## ordered InTe0.5S0.5 (Pmn2_1), ε = +2% along [001], all other strain components zero
DFT-PBEsol results
remark: doubtful: it relaxed to a cell whose proportions differ from the given one's by over 8%; without LO-TO splitting
ω_max(Γ): 272 cm^-1

## Cs2Li2SnO4 (C2/m)
DFT-PBEsol results
remark: without LO-TO splitting
ω_max(Γ): 623 cm^-1

## A15 V3Au (Pm-3n), (110) in-plane biaxial strain of +0.8%
DFT (r2SCAN) results
remark: without LO-TO splitting
ω_max(Γ): 240 cm^-1

## LaPdHgGa2 (I-4m2)
DFT (r2SCAN) results
remark: without LO-TO splitting
ω_max(Γ): 218 cm^-1

## ordered Cd0.5Zn0.5SiP2 (I-4)
DFT (r2SCAN) results
remark: without LO-TO splitting
ω_max(Γ): 487 cm^-1

## chalcopyrite CdSiP2
rVV10 results
remark: without LO-TO splitting
ω_max(Γ): 452 cm^-1

## AgTaCl6 (R-3), at 0.5 GPa
rev-vdW-DF2 results
remark: without LO-TO splitting
ω_max(Γ): 371 cm^-1

## BaPt4Ga (F-43m)
PET-OMat-S (machine-learned potential) results
remark: without LO-TO splitting
ω_max(Γ): 184 cm^-1

## AuIn (Pm-3m)
DFT (LDA) results
remark: without LO-TO splitting
ω_max(Γ): 89 cm^-1

## WZrTa2Ge2 (I4mm), in the HfZrTa2Ge2 lattice
DFT (r2SCAN) results
remark: without LO-TO splitting
ω_max(Γ): 247 cm^-1

## CuAgB2S4 (I-4), (100) in-plane biaxial strain of +1.2%
PET-OMat-S+D3(BJ) (machine-learned potential) results
remark: without LO-TO splitting
ω_max(Γ): 654 cm^-1

## V2TaSn (Cmcm)
hybrid DFT (HSE06) results
remark: without LO-TO splitting
ω_max(Γ): 295 cm^-1